Task: estimate the hybrid DFT (HSE06) result for tribarium silicate (Ba3SiO5) (I4/mcm).
Answer: sulfidation energy with H2S -1.72 eV per H₂S

Q: What does DFT (r2SCAN) give for La4InSn3 (Pmm2)?
A: The resistivity–mean free path product along the worst axis is 157 ×10⁻¹⁶ Ω m².

Q: What does HSEsol give for TiNbO3(PO4) (Pc)?
A: The mean atomic volume is 11 A^3/atom.

Task: estimate the DFT (r2SCAN) result for Sr2ScTaO6 (C2/m).
Answer: electron polaron coupling constant α 2.52, electron polaron stabilization energy 195 meV, polaron mass for electrons 1.3 m₀ and average LO phonon energy 74 meV

Q: What does DFT (r2SCAN) give for the 119Sn Mössbauer parameters of SrMg2InSn (I4mm)?
A: The Sn IS vs. CaSnO3 or SnO2 is 1.86 mm/s, the electric quadrupole splitting at the tin nucleus is -0.60 mm/s, the electric field gradient V_zz at Sn is 7.25 ×10²¹ V/m² and the η_Q(Sn) is 0.00.

Task: estimate the DFT (r2SCAN) result for Cr2RuC (R3m).
Answer: density of states at the Fermi level 0.73 per eV per atom

Q: What does hybrid DFT (HSE06) give for MgFeF6 (P-1)?
A: The maximum absolute site-projected moment within Fe spheres is 3.30 Bohr magnetons and the maximum absolute site-projected moment within F spheres is 0.14 Bohr magnetons.

Q: What does r2SCAN+rVV10 give for C8H9NO9Zn (P-1)?
A: The conduction-band effective mass is 12.00 m₀.

Task: estimate the HSE06+BSE result for manganese(II) perrhenate (MnRe2O8) (P-3m1) (+1% biaxial strain parallel to (0001)) (remark: not the ground state).
Answer: binding energy of the lowest zero-momentum exciton 1.288 eV, first bright exciton energy E_X 2.841 eV and index of refraction n at a wavelength of 589 nm accounting for electron-hole attraction 2.054

Q: What does HSE06+SOC give for conduction electrons in Sr2ZnZrS5 (Cmc2_1)?
A: The thermoelectric power at 300 K and a carrier density of 1e+18 cm⁻³ is -501 uV/K, the thermoelectric power at 300 K and a carrier density of 1e+19 cm⁻³ is -306 uV/K, the thermoelectric power at 300 K and a carrier density of 1e+20 cm⁻³ is -126 uV/K and the thermoelectric power at 300 K and a carrier density of 1e+21 cm⁻³ is -19 uV/K.

Task: estimate the DFT (r2SCAN) result for amorphous Fe–Co–Ta–B (39 at.% Fe, 31 at.% Co, 10 at.% Ta and 20 at.% B) (remark: a learned potential made the glass).
Answer: mass density (ρ) 9.22 g/cm^3

Task: estimate the r2SCAN+rVV10 result for La2Te (I4/mmm).
Answer: colour parameter L* 79, CIELAB a* -3, CIELAB b* 19 and CIELAB chroma 19